[DFT-PBE] GeSb2Se2Te2 (space group Pmm2, #25): unit cell volume (14 atoms) = 429.3 Å³, volume per atom = 30.67 Å³
[DFT (LDA)] InAlS2 (space group Cc) (remark: doubtful): unit cell volume = 353.3 Å³, number of formula units Z = 4
[DFT-r2SCAN] SrTlSn (space group P63mc, #186): unit cell volume (6 atoms) = 198.0 Å³
[DFT-r2SCAN] hexagonal ErPdAl: unit-cell volume (9 atoms) = 173.8 Å³, volume per atom = 19.31 Å³
[DFT-PBEsol] InYAlN3 (space group P21, #4): volume of the unit cell = 169.5 Å³, number of atoms in the cell = 12, volume per atom = 14.12 Å³
[HSE12+SOC] η-AuSn4 (space group Ccce, #68): unit cell volume = 502.1 Å³, number of atoms in the cell = 20
[DFT-PBEsol] Sn4Pb9Si3 (space group P3m1, #156): volume of the unit cell = 559.1 Å³, number of atoms in the cell = 16, volume per atom = 34.94 Å³
[PET-OMat-S (machine-learned potential)] Pt10NiPd (space group P2/m): volume of the conventional unit cell = 184.9 Å³, number of atoms in the cell = 12
[MACE-MPA-0 (machine-learned potential)] Mg3BeP2O (space group P4/mmm, #123): volume of the conventional unit cell = 115.4 Å³, number of atoms in the cell = 7, volume per atom = 16.49 Å³
[DFT-PBE] Mg9ZnCd2O12 (space group C2/m): unit-cell volume = 496.1 Å³, number of formula units Z = 2
[DFT-r2SCAN] orthorhombic CaTiO3: volume of the conventional unit cell (Z = 4) = 222.8 Å³
[PET-OMat-S (machine-learned potential)] Al2PBr (space group R-3m): unit cell volume (hexagonal axes, 12 atoms) = 251.3 Å³